Simulation summary

We ran r²SCAN+rVV10 on BaP4Te2 [Pnma] and found that its bulk elastic modulus is 35 GPa.
We ran PET-MAD-S 1.6 (machine-learned potential) on K2SiAs2 [Ibam] and found that its bulk elastic modulus is 23 GPa.